Crystal, Space group, Method, Result
CuNi2Y2, #71, DFT-r2SCAN, cell volume (Z = 2) 177.5 Å³; volume per atom 17.75 Å³
Ga2Ni4Ge5, #160, DFT-r2SCAN, "unit cell volume (hexagonal axes, Z = 3) 482.1 Å³"